Task: estimate the r²SCAN+U result for Sr2CoPtO6 (strontium cobalt platinum oxide) in P21/c.
Answer: average Bader volume of Sr 15.4 Å³, average Bader volume of Co 7.5 Å³, average Bader volume of Pt 11.4 Å³ and average Bader volume of O 12.0 Å³

Task: estimate the r²SCAN result for YRuF6 in C2/m.
Answer: average Bader volume of Y 12.6 Å³, average Bader volume of Ru 12.4 Å³ and average Bader volume of F 16.3 Å³

Task: estimate the r²SCAN+U result for MgCo4O8 in R3m.
Answer: average Bader volume of Mg 4.5 Å³, average Bader volume of Co 7.8 Å³ and average Bader volume of O 12.2 Å³

Task: estimate the r²SCAN+rVV10 result for Sr2GeSbAs in P21/m.
Answer: average Bader volume of Sr 21.3 Å³, average Bader volume of Ge 26.7 Å³, average Bader volume of Sb 49.8 Å³ and average Bader volume of As 38.3 Å³

Q: What does r²SCAN give for Pd6GaSe2 in I4mm?
A: The average Bader volume of Pd is 16.3 Å³, the average Bader volume of Ga is 11.9 Å³ and the average Bader volume of Se is 22.0 Å³.

Task: estimate the r²SCAN result for Pd6Cu2Au intermetallic in Fmmm.
Answer: average Bader volume of Pd 15.2 Å³, average Bader volume of Cu 11.2 Å³ and average Bader volume of Au 17.1 Å³

Task: estimate the r²SCAN result for Ba5Sr5Mg2 in C2/m.
Answer: average Bader volume of Ba 50.7 Å³, average Bader volume of Sr 51.7 Å³ and average Bader volume of Mg 66.9 Å³

Q: What does r²SCAN+U give for CeV2O5 (cerium vanadium oxide) in Cmcm?
A: The average Bader volume of Ce is 16.9 Å³, the average Bader volume of V is 7.3 Å³ and the average Bader volume of O is 12.1 Å³.

Task: estimate the r²SCAN+rVV10 result for Fr3InS3 in C2/m.
Answer: average Bader volume of Fr 44.2 Å³, average Bader volume of In 19.2 Å³ and average Bader volume of S 38.0 Å³

Q: What does r²SCAN+rVV10 give for Cs2CaCdP2 (cesium calcium cadmium phosphide) in P-4m2?
A: The average Bader volume of Cs is 38.0 Å³, the average Bader volume of Ca is 14.0 Å³, the average Bader volume of Cd is 23.0 Å³ and the average Bader volume of P is 36.5 Å³.

Q: What does r²SCAN give for FrK2CoO2 (francium potassium cobalt oxide) in I4/mmm?
A: The average Bader volume of Fr is 39.4 Å³, the average Bader volume of K is 19.2 Å³, the average Bader volume of Co is 23.8 Å³ and the average Bader volume of O is 17.9 Å³.

Task: estimate the r²SCAN result for ScZrZn4 intermetallic in F-43m.
Answer: average Bader volume of Sc 12.3 Å³, average Bader volume of Zr 17.9 Å³ and average Bader volume of Zn 17.4 Å³

Q: What does r²SCAN+rVV10 give for HgCdSe2 (mercury cadmium selenide) in Cm?
A: The average Bader volume of Hg is 27.1 Å³, the average Bader volume of Cd is 22.2 Å³ and the average Bader volume of Se is 32.7 Å³.

Q: What does r²SCAN+rVV10 give for NaLiY2Te4 (sodium lithium yttrium telluride) in P2/m?
A: The average Bader volume of Na is 9.5 Å³, the average Bader volume of Li is 4.5 Å³, the average Bader volume of Y is 16.3 Å³ and the average Bader volume of Te is 48.0 Å³.

Task: estimate the r²SCAN result for La3Te4O10Cl5 in P-1.
Answer: average Bader volume of La 19.0 Å³, average Bader volume of Te 19.2 Å³, average Bader volume of Cl 30.4 Å³ and average Bader volume of O 14.7 Å³

Q: What does r²SCAN give for ScCoPt2 intermetallic in P4/mmm?
A: The average Bader volume of Sc is 9.2 Å³, the average Bader volume of Co is 11.9 Å³ and the average Bader volume of Pt is 19.6 Å³.

Task: estimate the r²SCAN result for Zr6Sn2Si (zirconium tin silicide) in P-62m.
Answer: average Bader volume of Zr 18.3 Å³, average Bader volume of Sn 31.3 Å³ and average Bader volume of Si 25.1 Å³

Q: What does r²SCAN+rVV10 give for GaOF in Pmmn?
A: The average Bader volume of Ga is 6.9 Å³, the average Bader volume of O is 11.7 Å³ and the average Bader volume of F is 13.2 Å³.

Q: What does r²SCAN+rVV10 give for C8H6Br2N2S in Pca21?
A: The average Bader volume of C is 9.5 Å³, the average Bader volume of H is 5.9 Å³, the average Bader volume of N is 15.6 Å³, the average Bader volume of S is 26.5 Å³ and the average Bader volume of Br is 34.2 Å³.

Task: estimate the r²SCAN result for Ti2RhAuAl2 intermetallic in P-6m2.
Answer: average Bader volume of Ti 10.9 Å³, average Bader volume of Rh 26.5 Å³, average Bader volume of Au 28.4 Å³ and average Bader volume of Al 8.3 Å³

Q: What does r²SCAN give for Hf3Fe8Zn intermetallic in R3m?
A: The average Bader volume of Hf is 14.1 Å³, the average Bader volume of Fe is 13.9 Å³ and the average Bader volume of Zn is 14.4 Å³.

Q: What does r²SCAN give for Mg9In2Al intermetallic in P4/mmm?
A: The average Bader volume of Mg is 10.5 Å³, the average Bader volume of In is 54.6 Å³ and the average Bader volume of Al is 56.8 Å³.

Task: estimate the r²SCAN+U result for AgV2(PO4)3 in R-3c.
Answer: average Bader volume of Ag 20.6 Å³, average Bader volume of V 6.7 Å³, average Bader volume of P 2.8 Å³ and average Bader volume of O 15.0 Å³

Task: estimate the r²SCAN result for LaPdAuIn2 intermetallic in P4/nmm.
Answer: average Bader volume of La 24.3 Å³, average Bader volume of Pd 22.9 Å³, average Bader volume of Au 28.7 Å³ and average Bader volume of In 21.0 Å³

Task: estimate the r²SCAN result for FeV2Se4 (iron vanadium selenide) in Cm.
Answer: average Bader volume of Fe 11.2 Å³, average Bader volume of V 10.7 Å³ and average Bader volume of Se 25.5 Å³

Task: estimate the r²SCAN result for La2YAu intermetallic in Imm2.
Answer: average Bader volume of La 31.4 Å³, average Bader volume of Y 25.3 Å³ and average Bader volume of Au 36.7 Å³

Task: estimate the r²SCAN result for RhIrB in Fdd2.
Answer: average Bader volume of Rh 14.5 Å³, average Bader volume of Ir 15.5 Å³ and average Bader volume of B 6.1 Å³

Q: What does r²SCAN give for CuScOSe in P4/nmm?
A: The average Bader volume of Cu is 12.4 Å³, the average Bader volume of Sc is 9.6 Å³, the average Bader volume of O is 11.6 Å³ and the average Bader volume of Se is 25.3 Å³.

Task: estimate the r²SCAN result for AcRh3Sn2 in P6/mmm.
Answer: average Bader volume of Ac 25.2 Å³, average Bader volume of Rh 20.8 Å³ and average Bader volume of Sn 18.1 Å³

Q: What does r²SCAN give for MnPd14Ge (manganese palladium germanide) in Amm2?
A: The average Bader volume of Mn is 10.4 Å³, the average Bader volume of Pd is 15.3 Å³ and the average Bader volume of Ge is 13.4 Å³.

Q: What does r²SCAN give for Cr2MnFeN (chromium manganese iron nitride) in P4/mmm?
A: The average Bader volume of Cr is 11.4 Å³, the average Bader volume of Mn is 14.0 Å³, the average Bader volume of Fe is 12.2 Å³ and the average Bader volume of N is 8.9 Å³.

Task: estimate the r²SCAN result for CoRhPd2As2 in P-4m2.
Answer: average Bader volume of Co 10.6 Å³, average Bader volume of Rh 14.5 Å³, average Bader volume of Pd 16.7 Å³ and average Bader volume of As 14.7 Å³